DFT results

At the r2SCAN+rVV10, averaged at 300 K level, Cd2AsBr [Pmc2_1] shows an average hole effective mass of 0.81 m_0.
At the HSE06 + spin-orbit coupling level, n-type carriers in LaZnSn [P6_3/mmc] shows a largest ratio of power factor to scattering time at 600 K of 7.1 ×10¹⁰ W/(m K² s) and a largest ratio of power factor to scattering time at 900 K of 12 ×10¹⁰ W/(m K² s).
At the r2SCAN level, Y4CuSe3 [I4/mmm] shows an imaginary dielectric function ε_2 (interband only) at 3 eV of 6.9 and an imaginary dielectric function ε_2 (interband only) at 5 eV of 5.4.
At the r2SCAN + spin-orbit coupling level, Sc2SeS2 [Immm] shows a n_i at 900 K of 8.4e+15 cm^-3.
At the r2SCAN+rVV10 level, AuSiF6 [P-1] shows a mean vibrational wavenumber of the Au sublattice of 104 1/cm, a mean vibrational wavenumber of the Si sublattice of 547 1/cm and a mean vibrational wavenumber of the F sublattice of 361 1/cm.
According to r2SCAN, ScAl2N3 [I-4m2] has a lowest zone-center optical phonon frequency (negative if imaginary) of 218.6 1/cm, an isotropic average of the lattice thermal conductivity tensor at room temperature of 97.81 W/mK, a κ_L perpendicular to c at room temperature of 121.4 W/mK and a mean phonon thermal conductivity κ_ph at room temperature, excluding phonon-isotope scattering of 97.89 W/mK.
At the r2SCAN level, Ni7Pd2As2 [P-1] shows a net spin moment of 0.00 μB per atom.
At the r2SCAN+rVV10 level, trigonal Ag2F(10-10)/cubic YSe(100) shows a work of separation of 2.75 J m⁻², a shortest distance across the interface of 2.17 Å and a work function of Ag2F minus that of YSe of 2.31 eV.
At the r2SCAN+rVV10 level, NbS2Cl2 [C2/m] shows a percent a-axis strain at 1% volumetric strain of 0.20, a percent change in lattice parameter b per 1% change in volume of 0.07 and a relative change in cell parameter c (%) for a relative volume change of 1% of 0.71.
At the r2SCAN level, YbZnGaAl2 [I4mm] shows a size of the Ga NMR quadrupolar coupling C_Q of 9.08 MHz, a highest Ga NQR frequency of 4.54 MHz, an EFG V_zz (Al) of -1.30 ×10²¹ V/m², a η_Q(Al) of 0.39, a size of the Al NMR quadrupolar coupling C_Q of 4.62 MHz and a highest Al NQR frequency of 1.35 MHz.
According to r2SCAN, RbSrRuO3 [C2/m] has an energy above the convex hull of 11 meV per atom, an E_coh of 4.78 eV per atom and a theoretical density of 5.19 g/cm^3.
At the r2SCAN level, NiPd2Se4 [C2/m] shows an imaginary dielectric function ε_2 (interband only) at 0.5 eV of 119, an imaginary dielectric function ε_2 (interband only) at 0.75 eV of 81, an imaginary dielectric function ε_2 (interband only) at 1 eV of 51, an imaginary dielectric function ε_2 (interband only) at 1.25 eV of 36, an imaginary dielectric function ε_2 (interband only) at 1.5 eV of 24 and an imaginary dielectric function ε_2 (interband only) at 2 eV of 14.
At the r2SCAN with HSE06 band edges level, O-site As in cubic Y2O3 [Ia-3] (in the growth regime where the defect forms most readily) (remark: further charges may be stable) shows a ΔE_f(q = +3) with the Fermi energy at the VBM of -3.60 eV, a ΔE_f(q = +2) with the Fermi energy at the VBM of -1.41 eV, a ΔE_f(q = +1) with the Fermi energy at the VBM of 0.45 eV, a ΔE_f(q = 0) with the Fermi energy at the VBM of 3.87 eV and a ΔE_f(q = -1) with the Fermi energy at the VBM of 7.26 eV.
At the r2SCAN+rVV10 shifted to the HSE06 gap level, RbSbOSe [Cc] shows an optical absorption edge at 1 μm⁻¹ (direct transitions only) of 2.86 eV, a calculated optical absorption onset relative to E_g of 0.14 eV, an optical absorption edge at 10 μm⁻¹ (direct transitions only) of 3.30 eV, a direct-transition absorption coefficient α(589 nm) of 0.00 per μm and an ideal solar cell efficiency for a 0.5 μm thick absorber with direct absorption only of 5.8 %.
At the r2SCAN level, AgGaSn [P4/nmm] shows an electronic density of states at the Fermi level N(E_F) of 0.36 per eV per atom.
According to HSE06, β-LiGaO2 (010) (LiGaO2-terminated, with LiGaO2 beneath, from the bulk band edges) has a CBM depth below vacuum of 2.83 eV.
At the r2SCAN level, Sr2NbWN5 [Cmc2_1] shows a vibrational free energy at 50 K of 66 meV per atom, a vibrational free energy at 100 K of 63 meV per atom, a vibrational free energy at 200 K of 52 meV per atom, a vibrational free energy at 298 K of 33 meV per atom, a vibrational free energy at 600 K of -61 meV per atom and a vibrational free energy at 1000 K of -241 meV per atom.
At the r2SCAN+rVV10, from the Fermi surface level, Sb3Se4 [C2/m] shows a mean free-carrier plasma frequency ω_pl of 2.24 eV.
According to r2SCAN, CaHf3N4 [Pm-3m] has a formation energy of -1.78 eV per atom.
At the revPBE0+SOC level, wolframite-type ScTaO4 [P2/c] (+1% axial strain in the [100] direction) shows a calculated E_g of 6.61 eV.
According to r2SCAN with HSE06 band edges, Ga-site Mn in Ca5Ga6O14 [Cmc2_1] (8b (0.14, 0.15, 0.74)) has a full width at half maximum of the emission band at room temperature for electron capture at charge +1 of 0.81 eV.
According to r2SCAN+rVV10, CsTi3Bi5 [P6/mmm] has an EFG V_zz (Cs) of 2.13 ×10²¹ V/m², a η_Q(Cs) of 0.00, a size of the Cs NMR quadrupolar coupling C_Q of 0.176 MHz, a highest Cs NQR frequency of 0.038 MHz, an EFG V_zz (Ti) of -6.02 ×10²¹ V/m² and a η_Q(Ti) of 0.32.
At the HSE06 level, Ta-site Bi in a-O71.43Ta28.57 (site-averaged) (remark: this method missed its lab check; a learned potential made the glass) shows a vertical defect level below E_c, charge state -1 to 0 of 4.52 eV, a -1 → -2 charge transition level above the valence band top, atoms fixed in the relaxed structure of charge state -1 of 3.07 eV, a vertical defect level below E_c, charge state -1 to -2 of 1.83 eV, a -2 → -1 charge transition level above the valence band top, atoms fixed in the relaxed structure of charge state -2 of 0.39 eV and a vertical defect level below E_c, charge state -2 to -1 of 4.50 eV.
According to r2SCAN, Au2Pd2SnSb [R3m] has a (ρλ)_c of 20.73 10⁻¹⁶ Ω m².